With GGA-PBE, we obtain for TaTc2P (Fm-3m) a volume of the conventional unit cell (Z = 4) of 230.9 Å³.

Calculations on CuNiSn8 (C222) with GGA-PBEsol yield a cell volume V (20 atoms) of 454.8 Å³.

With GGA-PBE, we obtain for AlP (Pa-3) a unit cell volume (16 atoms) of 306.4 Å³.

With r²SCAN, we obtain for K2TeI6 (Fm-3m) a unit cell volume (Z = 4) of 1604 Å³.